First-principles data

With PBEsol+DMFT, we obtain for cubic AgCo$_{7}$ (No. 225) a Sommerfeld coefficient γ of 242.00 mJ/(mol K²). With PBEsol+DMFT, we obtain for hexagonal TaMoS$_{4}$ (No. 187) ([0001] axis strained by -1.5%, remaining dimensions unchanged) a Sommerfeld coefficient γ of 5.916 mJ/(mol K²). With PBEsol+DMFT, we obtain for Ni2CuTe6 (C2/m) a Sommerfeld coefficient γ of 12.753 mJ/(mol K²). Calculations on orthorhombic AlRuCo$_{3}$Ti$_{3}$ (No. 20) with PBEsol+DMFT yield a Sommerfeld coefficient γ of 27.984 mJ/(mol K²). With PBEsol+DMFT, we obtain for a (100)-oriented tetragonal NiCaCN surface (No. 129) (5.1 Å thick film) a Sommerfeld coefficient γ of 5.248 mJ/(mol K²). With PBEsol+DMFT, we obtain for LaCoPt2Al2 (Cccm) a Sommerfeld coefficient γ of 5.766 mJ/(mol K²). With PBEsol+DMFT, we obtain for hexagonal GaTi$_{4}$C$_{2}$O (No. 187) a Sommerfeld coefficient γ of 8.552 mJ/(mol K²). With PBEsol+DMFT, we obtain for Hf3FeIr2 (P4/mmm) (+2.4% biaxial strain in the (001) plane, other dimensions held) a Sommerfeld coefficient γ of 31.224 mJ/(mol K²).